vdW-DF3-opt1 run on Y3Zr3Sb2As4 (No. 2) finished: conventional cell volume (12 atoms) = 278.8 Å³
HSE12s run on Rh2CuAl2 (No. 156) finished: unit cell volume = 73.76 Å³, number of atoms in the cell = 5, volume per atom = 14.75 Å³
r2SCAN meta-GGA run on Ba3Ca (No. 71) finished: cell volume V = 481.0 Å³, number of atoms in the cell = 8
r2SCAN+rVV10 run on Cd5TeS4 (No. 156) finished: cell volume V = 535.4 Å³, number of formula units Z = 2, volume per atom = 26.77 Å³
PET-OMat-S (machine-learned potential) run on Ca2VTaO6 (No. 123) finished: cell volume V = 125.5 Å³, number of formula units Z = 1
PET-OMAD-S (machine-learned potential) run on Tl2Se (P-3m1) finished: volume of the conventional unit cell = 92.52 Å³, number of atoms in the cell = 3, volume per atom = 30.84 Å³
r2SCAN+D3(BJ) run on nickel dioxide (No. 186) finished: cell volume (6 atoms) = 58.53 Å³
r2SCAN meta-GGA run on MgPt2Al (No. 139) finished: conventional cell volume = 118.1 Å³, number of formula units Z = 2
r2SCAN+rVV10 run on TaSbIF7 (No. 4) finished: cell volume = 374.6 Å³, number of formula units Z = 2, volume per atom = 18.73 Å³
DFT (PBE) run on Hf2CN (Pmmm) finished: unit-cell volume = 48.58 Å³, number of atoms in the cell = 4, volume per atom = 12.15 Å³
PBEsol+D3 run on Ge3Si3N8 (Pm) finished: unit cell volume = 160.5 Å³, number of formula units Z = 1
DFT (PBEsol) run on NiCuAl (No. 63) finished: volume of the conventional unit cell = 139.5 Å³, number of atoms in the cell = 12